Crystal	Symmetry	Method	Result
Pt4Zn4Ga3	Immm	r2SCAN	mean Bader atomic volume of platinum 20.3 Å3; mean Bader atomic volume of zinc 13.2 Å3; mean Bader atomic volume of gallium 12.4 Å3
BaYbCdSb2	Cmc2_1	r2SCAN+rVV10	mean Bader atomic volume of barium 30.3 Å3; mean Bader atomic volume of ytterbium 18.6 Å3; mean Bader atomic volume of cadmium 24.4 Å3; mean Bader atomic volume of antimony 43.9 Å3
CsK2CuS2	Pnnm	r2SCAN+rVV10	mean Bader atomic volume of cesium 36.8 Å3; mean Bader atomic volume of potassium 21.9 Å3; mean Bader atomic volume of copper 26.4 Å3; mean Bader atomic volume of sulfur 37.2 Å3
SrLaTi2O6	Pc	r2SCAN+U	mean Bader atomic volume of strontium 15.4 Å3; mean Bader atomic volume of lanthanum 17.7 Å3; mean Bader atomic volume of titanium 7.2 Å3; mean Bader atomic volume of oxygen 12.5 Å3
Rb2PbSnBr6	P2_1/c	r2SCAN+rVV10	mean Bader atomic volume of rubidium 29.2 Å3; mean Bader atomic volume of lead 25.0 Å3; mean Bader atomic volume of tin 22.9 Å3; mean Bader atomic volume of bromine 42.2 Å3
Rb2CuICl3	Aea2	r2SCAN+U+rVV10	mean Bader atomic volume of rubidium 27.9 Å3; mean Bader atomic volume of copper 11.6 Å3; mean Bader atomic volume of iodine 51.2 Å3; mean Bader atomic volume of chlorine 30.6 Å3
HoTc2	P63/mmc	r2SCAN	mean Bader atomic volume of holmium 15.2 Å3; mean Bader atomic volume of technetium 19.5 Å3
LaMgPt2Ga	I-4m2	r2SCAN	mean Bader atomic volume of lanthanum 21.4 Å3; mean Bader atomic volume of magnesium 5.8 Å3; mean Bader atomic volume of platinum 28.6 Å3; mean Bader atomic volume of gallium 17.1 Å3
LaNiAs	P-6m2	r2SCAN	mean Bader atomic volume of lanthanum 21.5 Å3; mean Bader atomic volume of nickel 16.5 Å3; mean Bader atomic volume of arsenic 23.7 Å3
NaCeOsH6	F-43m	r2SCAN	mean Bader atomic volume of sodium 8.6 Å3; mean Bader atomic volume of cerium 19.9 Å3; mean Bader atomic volume of osmium 18.6 Å3; mean Bader atomic volume of hydrogen 8.1 Å3
C5H2F4N2	P2_1/c	r2SCAN+rVV10	mean Bader atomic volume of carbon 7.3 Å3; mean Bader atomic volume of hydrogen 3.0 Å3; mean Bader atomic volume of nitrogen 15.6 Å3; mean Bader atomic volume of fluorine 15.1 Å3
Sc2Pt7Al12	P-6	r2SCAN	mean Bader atomic volume of scandium 11.7 Å3; mean Bader atomic volume of platinum 34.1 Å3; mean Bader atomic volume of aluminum 6.7 Å3